DFT results

| compound | space group | case | functional | remark | 900 K Seebeck coefficient when doped to 1e+18 carriers per cubic centimeter [uV/K] | 900 K Seebeck coefficient when doped to 1e+19 carriers per cubic centimeter [uV/K] | 900 K Seebeck coefficient when doped to 1e+20 carriers per cubic centimeter [uV/K] | 900 K Seebeck coefficient when doped to 1e+21 carriers per cubic centimeter [uV/K] |
|---|---|---|---|---|---|---|---|---|
| SrZnAs2O7 | P21/c | holes | HSE06 + SOC | The holes are so heavy that they may hop rather than move in bands, which the calculation assumes | 843 | 645 | 447 | 248 |